r²SCAN gives orthorhombic Na<sub>2</sub>BaNb<sub>2</sub>O<sub>7</sub> (Imm2) a principal component of the electric field gradient at the sodium site of 1.01 ×10²¹ V/m², an EFG asymmetry parameter η at the Na site of 0.97, a Na NQCC (absolute value) of 2.54 MHz, a highest zero-field quadrupole resonance frequency of the Na nuclei of 1.46 MHz, a principal component of the electric field gradient at the barium site of 2.08 ×10²¹ V/m² and an EFG asymmetry parameter η at the Ba site of 0.45.